r2SCAN+rVV10 gives SnAu2Pd5 (space group I4/mmm, No. 139) a volume of the unit cell (16 atoms) of 253.6 Å³.
PBEsol gives In4As3N (space group Pm-3m, No. 221) a unit cell volume (Z = 1) of 162.9 Å³.
PBEsol predicts that InAlGa2O6 (space group Cm, No. 8) has a unit cell volume of 224.3 Å³, a number of formula units Z of 2 and a volume per atom of 11.22 Å³.
r2SCAN+U+rVV10 gives NiYRbCl6 (space group P312, No. 149) a unit cell volume (Z = 1) of 267.5 Å³.
MS2 predicts that wurtzite indium mononitride (space group P6_3mc, No. 186) has a unit cell volume (Z = 2) of 62.62 Å³.
r2SCAN predicts that antiperovskite SnCa3O (space group Pm-3m, No. 221) has a cell volume V (5 atoms) of 111.8 Å³ and a volume per atom of 22.35 Å³.
r2SCAN predicts that Zn9Pt2Ba (space group I4_1/amd, No. 141) has a cell volume (Z = 4) of 805.0 Å³ and a volume per atom of 16.77 Å³.
r2SCAN predicts that WTa2B2 (space group P4/mbm, No. 127) has a conventional cell volume (10 atoms) of 121.6 Å³ and a volume per atom of 12.16 Å³.